Simulation summary

formula; symmetry; case; functional; result
Ti2MoRu; Fm-3m, No. 225; -; HSE06; compression modulus 215 GPa
CsRb2BaBi4O12; P4/mmm, No. 123; -; G₀W₀@r2SCAN; "G0W0/r2SCAN relative band narrowing at EF -26 %; occupied quasiparticle bandwidth from one-shot GW on r2SCAN 12.38 eV; Fermi-level renormalisation factor Z from single-shot GW on r²SCAN 0.61"
CsPb(CO3)F; P-6m2; -; r2SCAN; valence-band separation Ev1 − Ev2 0.70 eV
Zn2In2GaGe; P1, No. 1; (001) plane strained biaxially by -1.6%; r2SCAN; atomic volume 19.5 Å³/atom